Computed values

Within r2SCAN meta-GGA, TaTiC2 [P4/mmm, tetragonal] is found to have a plasma frequency of 6.33 eV, a root-mean-square Fermi velocity of 7.57 ×10⁵ m/s, a product of electrical resistivity ρ and carrier mean free path λ of 9.57 ×10⁻¹⁶ Ω m², a lowest free-carrier plasma energy of 6.30 eV, a max. plasma freq. of 6.39 eV and a resistivity scaling figure of merit ρλ for the best axis of 9.44 ×10⁻¹⁶ Ω m².